Simulation summary

rock-salt zinc telluride by DFT-LDA => unit-cell volume 178.5 Å³, number of formula units Z 4, volume per atom 22.32 Å³
tetragonal cadmium diarsenide [P41212] by r2SCAN+rVV10 => volume of the conventional unit cell 648.2 Å³, number of atoms in the cell 24
trigonal Ga5BN4Sb2 [P3m1] by DFT (PBEsol) => unit cell volume (12 atoms) 179.6 Å³
orthorhombic Cs2TiSe3 [Cmcm] by r2SCAN+rVV10 => unit cell volume (24 atoms) 823.0 Å³
cubic LiZrCo4 [F-43m] by DFT (PBE) => cell volume V 312.2 Å³, number of atoms in the cell 24
cubic Co2ZrGe [Fm-3m] by DFT (r2SCAN) => unit cell volume (Z = 4) 219.8 Å³
Ta3W5N8 [C2/m] by DFT (PBEsol) => cell volume V 325.1 Å³, number of formula units Z 2
tetragonal Cs4Li4PoTe3 [I4mm] by PET-MAD-S 1.6 (machine-learned potential) => cell volume (Z = 2) 857.4 Å³